We ran r2SCAN+U on Cu2FeAsO6 (No. 1) and found that its energy above hull (E_hull) is 99 meV per atom and its D_calc is 5.97 g/cm³. We ran HSE06 hybrid DFT on CdAl2C (No. 194) and found that its calculated energy band gap is 0.00 eV. When AlTe (P63/mmc) (at 300 K) is calculated with r2SCAN+rVV10, the median mean free path of heat-carrying phonons is 100 nm, the median group velocity of heat-carrying phonons is 1.9 km/s and the median phonon lifetime (heat-carrying modes) is 48 ps. We ran DFT (PBEsol) on Na2Cu2ZrS4 (No. 12) (remark: without LO-TO splitting) and found that its highest Γ-point phonon frequency is 332 cm⁻¹.